| Compound | Space group | Theory | Result |
|---|---|---|---|
| AgIn4 | P-6m2 | DFT-PBEsol | cell volume V 235.2 Å³; number of formula units Z 2; volume per atom 23.52 Å³ |
| Ni2CoSn | Cmcm | DFT-PBEsol | cell volume V 198.4 Å³; number of formula units Z 4; volume per atom 12.40 Å³ |
| RuTa3O8 | Cmmm | PET-OMat-S (machine-learned potential) | cell volume V (24 atoms) 282.9 Å³ |
| HfPtGe | Pnma | DFT-r2SCAN | cell volume V 201.5 Å³; number of atoms in the cell 12 |
| ordered Zr0.5Ti0.5Zn5 | C2/m | r2SCAN+D3(BJ)-ATM | cell volume V (24 atoms) 356.6 Å³; volume per atom 14.86 Å³ |
| Y6Ga2N | Fm-3m | MACE-MPA-0 (machine-learned potential) | cell volume V 870.9 Å³; number of atoms in the cell 36; volume per atom 24.19 Å³ |
| GeAt2 | P63mc | rev-vdW-DF2 | cell volume V (6 atoms) 228.7 Å³ |
| KYGeS4 | P2_1 | r2SCAN+rVV10 | cell volume V (14 atoms) 347.8 Å³ |
| MnFe3GeSi3 | R3 | DFT-r2SCAN | cell volume V (hexagonal axes, Z = 3) 280.6 Å³ |
| K6FeO4 | P6_3mc | PBE+U | cell volume V 472.8 Å³; number of atoms in the cell 22 |
| Cs2NiAs2 | Pnma | DFT-r2SCAN | cell volume V 670.2 Å³; number of formula units Z 4 |
| MnIr3 | Pm-3m | DFT-r2SCAN | cell volume V (4 atoms) 55.72 Å³ |
| In3Te2S2 | C2/m | MACE-MPA-0 (machine-learned potential) | cell volume V (Z = 2) 413.4 Å³ |
| AgMgPS2O2 | C2 | DFT-r2SCAN | cell volume V (14 atoms) 260.7 Å³ |
| CsCeZnTe3 | Cmcm | r2SCAN+rVV10 | cell volume V (24 atoms) 902.2 Å³ |
| Pb3Si3N8 | P-6 | MACE-MPA-0 (machine-learned potential) | cell volume V (Z = 1) 202.2 Å³; volume per atom 14.44 Å³ |
| InBiO4 | Cmmm | DFT-HSE06 | cell volume V (12 atoms) 158.3 Å³; volume per atom 13.19 Å³ |
| Pt3Cd3In2 | Pmm2 | PET-OMat-S (machine-learned potential) | cell volume V (Z = 1) 152.0 Å³ |
| Si2CGe | P3m1 | vdW-DF | cell volume V 196.6 Å³; number of formula units Z 3 |
| cobalt(II) fluoride | P4_2/mnm | PBEsol, at 300 K with vibrations, on the crystal relaxed again in that | cell volume V (Z = 2) 69.06 Å³ |
| CuAl5 | P-62m | DFT-r2SCAN | cell volume V 91.06 Å³; number of formula units Z 1 |
| CaCdZnO3 | P3m1 | SevenNet-l3i5 (machine-learned potential) | cell volume V 189.3 Å³; number of atoms in the cell 12 |
| Zn2N | Pnnm | DFT-HSE06 | cell volume V 74.49 Å³; number of formula units Z 2; volume per atom 12.41 Å³ |
| WCoNi4 | C2/m | DFT-r2SCAN | cell volume V (Z = 2) 136.0 Å³; volume per atom 11.33 Å³ |